TiVBr2Cl2 in P2/c; r²SCAN+rVV10; largest atom-resolved magnetic moment 2.36 μB; magnetization 0.00 T; min(E_non-FM) − EFM -160 meV per magnetic atom
RbMgSb in #129; HSE06 hybrid DFT; theoretical band gap 1.6 eV
half-Heusler TiPtSn in F-43m, Hf substituting for Ti, 1 in 8; DFT (PBEsol); cell parameter a 6.175 Å; avg. dopant–NN distance (4 neighbors) 2.696 Å; relative change in volume per atom 1.001 %
PbCl2 in P-3m1; r²SCAN+rVV10; magnetic moment 0.0 μB per atom